crystal & symmetry & theory & result \\
\hline
Ru$_5$Si$_4$W & P4/mmm & PET-MAD-S 1.6 (machine-learned potential) & cell volume (10 atoms) 128.0 Å³; volume per atom 12.80 Å³ \\
PbSe$_8$Sn$_5$ & C2/m & r2SCAN+rVV10 & conventional cell volume (28 atoms) 745.0 Å³; volume per atom 26.61 Å³ \\
Cl$_2$Sr & Pnnm & DFT (PBEsol) & volume of the conventional unit cell 195.0 Å³; number of atoms in the cell 6 \\
FeAl & Cm & DFT (r2SCAN) & volume of the conventional unit cell 155.0 Å³; number of atoms in the cell 12 \\